Computed values

Task: estimate the r2SCAN+rVV10 result for Ba3SrPd2 [C2/m, No. 12].
Answer: exfoliation energy per unit area 35.0 meV Å⁻², E_exf 208 meV/atom, monolayer density of states at the Fermi level 0.87 per eV per atom, monolayer work function 2.38 eV and net magnetic moment of the monolayer 0.36 μB per formula unit

Task: estimate the r2SCAN with HSE06 band edges result for N_Sn in Ba2Sn [Pnma, No. 62] (in the growth limit that most favours this defect).
Answer: defect formation energy at the valence band maximum (q = +1) 0.88 eV, defect formation energy at the valence band maximum (q = 0) 1.11 eV and defect formation energy at the valence band maximum (q = -1) 1.79 eV

Q: What does r2SCAN+rVV10 give for IrS4 [P21/c, No. 14]?
A: The R at λ = 450 nm is 31 %, the R at λ = 550 nm is 31 %, the R at λ = 633 nm is 28 % and the R at λ = 650 nm is 27 %.

Q: What does r2SCAN+rVV10 give for amorphous Si53La30Hf17 oxide (remark: a learned potential made the glass)?
A: The average BEC of Hf is 4.55 e, the average BEC of La is 4.01 e, the average BEC of O is -2.00 e and the average BEC of Si is 3.26 e.

Task: estimate the PBEsol result for Sc2TiN2 [R-3m, No. 166] (remark: without LO-TO splitting).
Answer: ω_max(Γ) 566 cm-1

Q: What does HSE06 give for MgAt2 [I-42d, No. 122]?
A: The incompressibility is 5 GPa.

Task: estimate the PET-OMat-S (machine-learned potential) result for Ti2CrIr2NiGa2 [P-4m2, No. 115].
Answer: formation energy from the elements -0.6 eV atom⁻¹

Q: What does r2SCAN+rVV10 give for B (01-12) [R-3m] deposited on HfO2 (001) [Pbca]?
A: The W_sep is 2.58 J/m², the closest atomic contact across the interface is 1.41 Å and the interface dipole is -0.0577 eV.

Task: estimate the r²SCAN result for Ca3LaPt4 [P4/mmm, No. 123].
Answer: shear modulus μ 30.9 GPa, modulus of elasticity in tension 82.3 GPa, transverse contraction ratio 0.33, density 9.92 g/cm3, modulus of hydrostatic compression 81.0 GPa and AU 0.01

Task: estimate the r2SCAN+U+rVV10 result for CoMn2O6 [Cmce, No. 64].
Answer: hole eff. mass (in-plane) 2.3 mₑ, hole density-of-states effective mass 3.1 mₑ, hole effective density of states (Nv) at 300 K 1.4e+20 cm^-3, energy offset ΔE to the next same-spin valence band 0.02 eV and energy spacing ΔE between the α- and β-spin valence-band tops 0.11 eV

Q: What does r²SCAN give for Ca2GaGe2 [P4/mbm]?
A: The ε1 at 633 nm is -2.2 and the absorptive part ε2 of the complex permittivity for 633 nm light is 18.

Task: estimate the r2SCAN0 result for HgWO4 [Cmcm, No. 63].
Answer: calculated minimum direct band gap 3.514 eV

Task: estimate the r²SCAN result for Ca6S5Se [C2/m] (-1% uniaxial strain along [100]).
Answer: E_strained − E_unstrained 0.696 meV/atom and uniaxial stress (+ tensile, − compressive) -0.949 GPa

Task: estimate the PET-OMat-S (machine-learned potential) result for AuAgSn4 [Imma, No. 74] (remark: doubtful: it relaxed to a cell whose proportions differ from the given one's by over 8%).
Answer: formation energy from the elements -0.1 eV atom⁻¹

Task: estimate the r2SCAN+rVV10 with HSE06 band edges result for R-3m NaTmS2(10-14) on Pm-3m SrTiO3(100) (remark: 4f levels left out).
Answer: VBO (NaTmS2 relative to SrTiO3) 1.76 eV and CBO (NaTmS2 relative to SrTiO3) 1.59 eV

Task: estimate the r²SCAN result for Sr5MgS6 [C2/m, No. 12] (-1.2% uniaxial deformation along [010]).
Answer: wavenumber of the lowest-lying optical phonon at the Brillouin zone centre (negative if imaginary) 93.71 cm-1